Within DFT (r2SCAN), the 3d core orbital of indium in rhombohedral In$_4$ZnP$_4$S in R3m, rhombohedral (reference: indium, in space group 139) is found to have a binding energy E$_B$ (E$_{VBM}$ = 0) of 443.98 eV, a shift in binding energy of 0.08 eV, an initial-state contribution to the core-level shift of -0.59 eV and a screening correction to the initial-state core-level shift of 0.67 eV. Within DFT (r2SCAN), the 2p core orbital of sulfur in tetragonal AlPS$_4$ in P-42c, tetragonal (reference: 2H-TaS2, in space group 194) is found to have a binding energy E$_B$ (E$_{VBM}$ = 0) of 161.40 eV, a shift in binding energy of 0.59 eV, an initial-state contribution to the core-level shift of -0.57 eV and a screening correction to the initial-state core-level shift of 1.16 eV.